First-principles data

Li2HfSe2S (space group Immm); HSE06; calculated bandgap 1.61 eV
AgCa2YS4 (space group I4/mmm); HSE06; calculated bandgap 1.84 eV
calcium platinum oxide CaPtO<sub>3</sub> (space group R-3, no. 148); HSE06; calculated bandgap 3.45 eV
AlOCl (aluminum oxychloride) (space group Pmmn, no. 59); HSE06; calculated bandgap 7.28 eV
lithium beryllium nitride LiBeN (space group P2<sub>1</sub>/c, no. 14); GGA-PBE; calculated bandgap 2.72 eV
layered LiRhO<sub>2</sub>; HSE06@PBE; calculated bandgap 3.28 eV
YLuSi<sub>2</sub>O<sub>7</sub> (space group C2, no. 5); HSE06@PBE; calculated bandgap 6.64 eV
Gd<sub>8</sub>O<sub>8</sub>Br<sub>3</sub> (space group C2/m, no. 12); r2SCAN+rVV10; calculated bandgap 0.10 eV
indium protactinium fluoride InPaF<sub>6</sub> (space group R-3m, no. 166); DD-r2SCANH with spin-orbit coupling; calculated bandgap 5.42 eV
CdSnO<sub>3</sub> (cadmium metastannate) (space group R32, no. 155); HSE06+D3(BJ); calculated bandgap 2.06 eV; vs expt.: CdSnO3 (perovskite): band gap 3.0 eV
Li3CuCl4 (space group I4/mmm); HSE06; calculated bandgap 3.39 eV
molybdenum aluminum silicide MoAlSi (space group Fdd2, no. 43); r²SCAN; calculated bandgap 0.00 eV